Calculated properties

CsCaMnCl6 (cesium calcium manganese chloride) (space group C2, No. 5) was studied in r2SCAN+U+rVV10, where its saturation magnetization equals 0.16 T.

Within r2SCAN, Y2MgRh4Ga3 intermetallic (space group P-4m2, No. 115) is found to have a C11 of 155 GPa, a C12 of 91.8 GPa, a C13 of 117 GPa, a C33 of 156 GPa, a C44 of 17.1 GPa and a C66 of 43.9 GPa.

Within r2SCAN+rVV10, NaPbLaIr6B7N7Te12 (space group P3) is found to have an exfoliation energy of 27.3 meV/Å^2.

Within rVV10, BiSc3S2Te4 (space group R3m, No. 160) is found to have a lowest zone-center optical phonon frequency (negative if imaginary) of 17.87 cm⁻¹.